Computed values

formula, space group, functional, result
monoclinic AgZn4Al5, No. 12, r²SCAN, "ε″ (interband, 3 eV) 11; ε″ (interband, 5 eV) 1.7"
NaLi3(NO3)4, R32, r²SCAN, average Na Bader charge 0.91 e; average Li Bader charge 0.92 e; average N Bader charge 0.92 e; average O Bader charge -0.61 e
tetragonal YPd2Sn2, No. 129, r²SCAN, bandgap calculated with spin–orbit coupling (SOC) 0.00 eV
rhombohedral ordered InAs0.4Sb0.6, No. 160, PET-OMAD-S (machine-learned potential), bulk modulus 46 GPa